First-principles data

crystal & symmetry & system & functional & remark & result \\
\hline
WRu3 & P63/mmc & - & r2SCAN+DMFT at 600 K with a fixed double counting & - & magnetic-ion contribution to the states at the poorer edge of the DMFT gap (0 if there is no gap or a wide band sets it) 0.00 % \\
cubic Laves phase ScCo₂ & - & - & PBEsol+DMFT at 600 K with a fixed double counting & - & magnetic-ion contribution to the states at the poorer edge of the DMFT gap (0 if there is no gap or a wide band sets it) 0.00 % \\
NiPd₂Cu & P4/mmm, #123 & double counting: fixed, bands: pbesol, kelvin: 600 & PBEsol+DMFT at 600 K with a fixed double counting & - & magnetic-ion contribution to the states at the poorer edge of the DMFT gap (0 if there is no gap or a wide band sets it) 0.00 % \\
Na₂Ti₄O₉ & C2/m, #12 & double counting: following, bands: r2scan, kelvin: 600 & r2SCAN+DMFT at 600 K with no U on the anions & - & magnetic-ion contribution to the states at the poorer edge of the DMFT gap (0 if there is no gap or a wide band sets it) 0.00 % \\
CoNi & P3̄m1, #164 & u: 4.0, double counting: fixed, bands: pbesol, kelvin: 600 & PBEsol+DMFT at 600 K with U = 4 eV and a fixed double counting & - & magnetic-ion contribution to the states at the poorer edge of the DMFT gap (0 if there is no gap or a wide band sets it) 0.00 % \\
TiNb₂C₂ & R3̄m, #166 & double counting: fixed, bands: r2scan, kelvin: 600 & r2SCAN+DMFT at 600 K with a fixed double counting & - & magnetic-ion contribution to the states at the poorer edge of the DMFT gap (0 if there is no gap or a wide band sets it) 0.00 % \\
FePd₂Ga₇ & I4/mmm, #139 & double counting: fixed, bands: pbesol, kelvin: 600 & PBEsol+DMFT at 600 K with a fixed double counting & - & magnetic-ion contribution to the states at the poorer edge of the DMFT gap (0 if there is no gap or a wide band sets it) 0.00 % \\
InV₄Te₈ & F4̄3m, #216 & - & r2SCAN+DMFT at 600 K with a fixed double counting & - & magnetic-ion contribution to the states at the poorer edge of the DMFT gap (0 if there is no gap or a wide band sets it) 0.00 % \\
CoPd₃Se & P2₁, #4 & double counting: fixed, bands: pbesol, kelvin: 600 & PBEsol+DMFT at 600 K with a fixed double counting & - & magnetic-ion contribution to the states at the poorer edge of the DMFT gap (0 if there is no gap or a wide band sets it) 0.00 % \\
Mn₂Co₃Si & Cmmm, #65 & - & r2SCAN+DMFT at 600 K with a fixed double counting & - & magnetic-ion contribution to the states at the poorer edge of the DMFT gap (0 if there is no gap or a wide band sets it) 0.00 %; DMFT average long-lived local moment per Mn atom 3.28 μ_B \\
Er₆MnBi₂ & P6̄2m, #189 & j: 0.95, double counting: fixed, bands: r2scan, kelvin: 600 & r2SCAN+DMFT at 600 K with J = 0.95 eV and a fixed double counting & 4f levels left out & magnetic-ion contribution to the states at the poorer edge of the DMFT gap (0 if there is no gap or a wide band sets it) 0.00 % \\
Ti₈MnAl₇ & I4/mmm, #139 & double counting: fixed, kelvin: 600 & PBEsol+DMFT at 600 K with a fixed double counting & - & magnetic-ion contribution to the states at the poorer edge of the DMFT gap (0 if there is no gap or a wide band sets it) 0.00 % \\
Ta₄GaC₃ & P6₃/mmc, #194 & - & PBEsol+DMFT at 600 K with a fixed double counting & - & magnetic-ion contribution to the states at the poorer edge of the DMFT gap (0 if there is no gap or a wide band sets it) 0.00 % \\
V₃CrGa₂N₂ & P3m1, #156 & double counting: following, bands: r2scan, kelvin: 600 & r2SCAN+DMFT at 600 K & - & magnetic-ion contribution to the states at the poorer edge of the DMFT gap (0 if there is no gap or a wide band sets it) 0.00 % \\
KTi₄N₅ & R3̄m, #166 & - & PBEsol+DMFT at 600 K & - & magnetic-ion contribution to the states at the poorer edge of the DMFT gap (0 if there is no gap or a wide band sets it) 0.00 % \\
Li₂NiN & Cmcm, #63 & double counting: fixed, bands: r2scan, kelvin: 600 & r2SCAN+DMFT at 600 K with a fixed double counting & - & magnetic-ion contribution to the states at the poorer edge of the DMFT gap (0 if there is no gap or a wide band sets it) 0.00 % \\
Fe₂Co₂Al₇ & C2/m, #12 & - & PBEsol+DMFT at 600 K with a fixed double counting & - & magnetic-ion contribution to the states at the poorer edge of the DMFT gap (0 if there is no gap or a wide band sets it) 0.00 %; DMFT average long-lived local moment per Fe atom 0.68 μ_B \\
FeCu & P4/mmm, #123 & double counting: fixed, kelvin: 600 & r2SCAN+DMFT at 600 K with a fixed double counting & - & magnetic-ion contribution to the states at the poorer edge of the DMFT gap (0 if there is no gap or a wide band sets it) 0.00 % \\
FeRu & P6̄m2, #187 & double counting: fixed, bands: r2scan, kelvin: 600 & r2SCAN+DMFT at 600 K with a fixed double counting & - & magnetic-ion contribution to the states at the poorer edge of the DMFT gap (0 if there is no gap or a wide band sets it) 0.00 % \\
MnFe₃Al & P2₁/c, #14 & - & r2SCAN+DMFT at 600 K with a fixed double counting & - & magnetic-ion contribution to the states at the poorer edge of the DMFT gap (0 if there is no gap or a wide band sets it) 0.00 %; DMFT average long-lived local moment per Mn atom 2.51 μ_B \\
LiZn₃Ti₂V₂N₈ & P4̄, #81 & double counting: fixed, bands: pbesol, kelvin: 600 & PBEsol+DMFT at 600 K with a fixed double counting & - & magnetic-ion contribution to the states at the poorer edge of the DMFT gap (0 if there is no gap or a wide band sets it) 0.00 % \\
Ta₅Ru₆Cu & Immm, #71 & - & PBEsol+DMFT at 600 K with a fixed double counting & - & magnetic-ion contribution to the states at the poorer edge of the DMFT gap (0 if there is no gap or a wide band sets it) 0.00 % \\
LiZr₂Co₄Pd₂In₃ & Immm, #71 & double counting: fixed, bands: r2scan, kelvin: 600 & r2SCAN+DMFT at 600 K with a fixed double counting & - & magnetic-ion contribution to the states at the poorer edge of the DMFT gap (0 if there is no gap or a wide band sets it) 0.00 % \\
NbCo₂Pt & I4/mmm, #139 & double counting: fixed, kelvin: 600 & r2SCAN+DMFT at 600 K with a fixed double counting & - & magnetic-ion contribution to the states at the poorer edge of the DMFT gap (0 if there is no gap or a wide band sets it) 0.00 % \\
V₃W₃Si₂ & Pmm2, #25 & double counting: fixed, bands: pbesol, kelvin: 600 & PBEsol+DMFT at 600 K with a fixed double counting & - & magnetic-ion contribution to the states at the poorer edge of the DMFT gap (0 if there is no gap or a wide band sets it) 0.00 % \\
GaMoO₄ & I4₁md, #109 & - & r2SCAN+DMFT at 600 K & - & magnetic-ion contribution to the states at the poorer edge of the DMFT gap (0 if there is no gap or a wide band sets it) 76 % \\
Zr₂Nb₆Fe₁₁ & P6̄m2, #187 & double counting: fixed, bands: pbesol, kelvin: 600 & PBEsol+DMFT at 600 K with a fixed double counting & - & magnetic-ion contribution to the states at the poorer edge of the DMFT gap (0 if there is no gap or a wide band sets it) 0.00 % \\
Ta₈Mn₇In₅ & P4̄m2, #115 & - & PBEsol+DMFT at 600 K with a fixed double counting & - & magnetic-ion contribution to the states at the poorer edge of the DMFT gap (0 if there is no gap or a wide band sets it) 0.00 % \\
Co₃In₂O₈ & C2/m, #12 & j: 1.1, double counting: fixed, bands: r2scan, kelvin: 600 & r2SCAN+DMFT at 600 K with J = 1.1 eV and a fixed double counting & - & magnetic-ion contribution to the states at the poorer edge of the DMFT gap (0 if there is no gap or a wide band sets it) 0.00 % \\
Zr6MnBi2 & P-62m & double counting: fixed, bands: pbesol, kelvin: 600 & PBEsol+DMFT at 600 K with a fixed double counting & - & magnetic-ion contribution to the states at the poorer edge of the DMFT gap (0 if there is no gap or a wide band sets it) 0.00 % \\
BeNiScO₄ & Pnma, #62 & double counting: following, bands: pbesol, kelvin: 300 & PBEsol+DMFT at 300 K & - & magnetic-ion contribution to the states at the poorer edge of the DMFT gap (0 if there is no gap or a wide band sets it) 0.00 % \\
TiTc3O12 & Im-3m & - & PBEsol+DMFT at 600 K & - & magnetic-ion contribution to the states at the poorer edge of the DMFT gap (0 if there is no gap or a wide band sets it) 0.00 % \\